r²SCAN+rVV10 gives C18H18ClN3O4 in P1 a minimum H–O interatomic distance of 0.98 angstrom, a minimum H–N interatomic distance of 1.02 angstrom, a minimum C–H interatomic distance of 1.08 angstrom, a minimum C–O interatomic distance of 1.23 angstrom, a minimum C–N interatomic distance of 1.28 angstrom and a nearest-neighbour spacing d(C–C) of 1.38 angstrom.
r2SCAN meta-GGA gives Pd3Bi2S2 in I213 a minimum Pd–S interatomic distance of 2.34 angstrom and a minimum Pd–Bi interatomic distance of 2.79 angstrom.
r2SCAN meta-GGA predicts that tetragonal Zn4Pt5W in P4/mmm, no. 123 has a minimum Pt–Zn interatomic distance of 2.67 angstrom and a minimum W–Pt interatomic distance of 2.76 angstrom.
r2SCAN meta-GGA predicts that cubic YKCs2F6 in Fm-3m, no. 225 has a minimum Y–F interatomic distance of 2.17 angstrom, a minimum K–F interatomic distance of 2.55 angstrom and a minimum Cs–F interatomic distance of 3.34 angstrom.
r²SCAN+rVV10 predicts that triclinic C11H4Cl2F3N5O3S4 in P-1, no. 2 has a minimum C–S interatomic distance of 1.70 angstrom and a minimum C–Cl interatomic distance of 1.71 angstrom.
r2SCAN meta-GGA gives hexagonal La4N2BrCl in P-6m2, no. 187 a minimum La–N interatomic distance of 2.56 angstrom, a minimum La–Cl interatomic distance of 3.12 angstrom and a minimum La–Br interatomic distance of 3.24 angstrom.
r2SCAN meta-GGA gives La6CoIn in C2/m a minimum La–Co interatomic distance of 2.51 angstrom and a minimum La–In interatomic distance of 3.49 angstrom.
r2SCAN meta-GGA gives rhombohedral Cu3RhCa2 in R-3m, no. 166 a nearest-neighbour spacing d(Cu–Cu) of 2.56 angstrom, a minimum Rh–Cu interatomic distance of 2.67 angstrom and a minimum Ca–Rh interatomic distance of 3.01 angstrom.
r²SCAN+rVV10 predicts that RbAgThS3 in Cmcm has a minimum Ag–S interatomic distance of 2.50 angstrom, a minimum Th–S interatomic distance of 2.81 angstrom and a minimum Rb–S interatomic distance of 3.32 angstrom.
r2SCAN meta-GGA gives orthorhombic ZnPd5Y6 in Cmmm, no. 65 a minimum Y–Pd interatomic distance of 2.99 angstrom and a minimum Y–Zn interatomic distance of 3.05 angstrom.
r²SCAN+rVV10 predicts that triclinic C30H14F10 in P-1, no. 2 has a minimum C–H interatomic distance of 1.08 angstrom, a minimum C–F interatomic distance of 1.32 angstrom and a nearest-neighbour spacing d(C–C) of 1.35 angstrom.
r2SCAN meta-GGA gives cubic Ba4KB3N6 in Im-3m, no. 229 a minimum B–N interatomic distance of 1.34 angstrom, a minimum K–N interatomic distance of 2.68 angstrom and a minimum Ba–N interatomic distance of 2.92 angstrom.
r²SCAN+rVV10 predicts that monoclinic CrGeTe6 in C2/m, no. 12 has a minimum Cr–Te interatomic distance of 2.67 angstrom, a minimum Cr–Ge interatomic distance of 2.69 angstrom, a minimum Ge–Te interatomic distance of 2.69 angstrom and a nearest-neighbour spacing d(Te–Te) of 2.74 angstrom.
r²SCAN+U predicts that tetragonal BiCeO2Cl2 in P4mm, no. 99 has a minimum Bi–O interatomic distance of 2.30 angstrom, a minimum Ce–O interatomic distance of 2.39 angstrom and a minimum Ce–Cl interatomic distance of 3.06 angstrom.
r2SCAN meta-GGA gives tetragonal Au5Ag4Mn in P4/mmm, no. 123 a minimum Mn–Au interatomic distance of 2.81 angstrom and a minimum Ag–Au interatomic distance of 2.84 angstrom.
r2SCAN meta-GGA predicts that Ag2P3O9 in P63/mcm has a minimum P–O interatomic distance of 1.50 angstrom and a minimum Ag–O interatomic distance of 2.38 angstrom.
r²SCAN+rVV10 predicts that triclinic C19H14N2O4 in P-1, no. 2 has a minimum H–N interatomic distance of 1.01 angstrom, a minimum C–H interatomic distance of 1.08 angstrom, a minimum C–O interatomic distance of 1.24 angstrom, a nearest-neighbour spacing d(C–C) of 1.35 angstrom and a minimum C–N interatomic distance of 1.36 angstrom.
r2SCAN meta-GGA gives monoclinic TlCs3Ge2O7 in C2/c, no. 15 a minimum Ge–O interatomic distance of 1.71 angstrom, a minimum Tl–O interatomic distance of 2.13 angstrom and a minimum Cs–O interatomic distance of 2.96 angstrom.
r2SCAN meta-GGA gives tetragonal Ni15CoGe4 in P4/mmm, no. 123 a minimum Co–Ni interatomic distance of 2.47 angstrom, a nearest-neighbour spacing d(Ni–Ni) of 2.47 angstrom and a minimum Ni–Ge interatomic distance of 2.49 angstrom.
r²SCAN+U+rVV10 predicts that trigonal Mn2TlCs3I8 in P-3m1, no. 164 has a minimum Mn–I interatomic distance of 2.64 angstrom, a minimum Tl–I interatomic distance of 3.31 angstrom and a minimum Cs–I interatomic distance of 3.68 angstrom.
r2SCAN meta-GGA gives cubic VCo2Ge in Fm-3m, no. 225 a minimum Co–Ge interatomic distance of 2.48 angstrom and a minimum Co–V interatomic distance of 2.48 angstrom.
r2SCAN meta-GGA gives cubic CuAcO3 in Pm-3m, no. 221 a minimum Cu–O interatomic distance of 1.96 angstrom and a minimum Ac–O interatomic distance of 2.77 angstrom.
r2SCAN meta-GGA predicts that tetragonal Pa4YS5 in I4/m, no. 87 has a minimum Y–S interatomic distance of 2.73 angstrom and a minimum Pa–S interatomic distance of 2.75 angstrom.
r2SCAN meta-GGA predicts that PrHf3F15 in R3m has a minimum Hf–F interatomic distance of 1.96 angstrom and a minimum Pr–F interatomic distance of 2.36 angstrom.
r2SCAN meta-GGA predicts that YSc3(BO3)4 in P-1 has a minimum B–O interatomic distance of 1.37 angstrom, a minimum Sc–O interatomic distance of 2.07 angstrom and a minimum Y–O interatomic distance of 2.26 angstrom.
r²SCAN+U predicts that tetragonal NpU3Rb4O12 in I4/mmm, no. 139 has a minimum U–O interatomic distance of 2.08 angstrom, a minimum Np–O interatomic distance of 2.11 angstrom and a minimum Rb–O interatomic distance of 3.06 angstrom.
r²SCAN+U predicts that monoclinic Na3Fe3P4O16 in C2/c, no. 15 has a minimum P–O interatomic distance of 1.50 angstrom, a minimum Fe–O interatomic distance of 1.94 angstrom and a minimum Na–O interatomic distance of 2.31 angstrom.
r²SCAN+rVV10 predicts that NaCuCrTe3 in P21/m has a minimum Cu–Te interatomic distance of 2.58 angstrom, a minimum Cr–Te interatomic distance of 2.73 angstrom and a minimum Na–Te interatomic distance of 3.23 angstrom.
r2SCAN meta-GGA predicts that orthorhombic AuYBaSi3 in Fmmm, no. 69 has a nearest-neighbour spacing d(Si–Si) of 2.30 angstrom, a minimum Au–Si interatomic distance of 2.43 angstrom, a minimum Y–Si interatomic distance of 3.14 angstrom and a minimum Ba–Au interatomic distance of 3.35 angstrom.
r²SCAN+rVV10 gives monoclinic C10H16FeN6O2 in Cc, no. 9 a minimum C–H interatomic distance of 1.07 angstrom, a minimum O–N interatomic distance of 1.19 angstrom, a minimum C–N interatomic distance of 1.36 angstrom and a minimum Fe–N interatomic distance of 1.62 angstrom.
r2SCAN meta-GGA predicts that cubic IrMn2Si in F-43m, no. 216 has a minimum Mn–Ir interatomic distance of 2.58 angstrom, a nearest-neighbour spacing d(Mn–Mn) of 2.58 angstrom and a minimum Mn–Si interatomic distance of 2.58 angstrom.
r2SCAN meta-GGA gives hexagonal Zn9Ni2Ca in P6/mmm, no. 191 a minimum Ni–Zn interatomic distance of 2.39 angstrom and a nearest-neighbour spacing d(Ca–Ca) of 3.04 angstrom.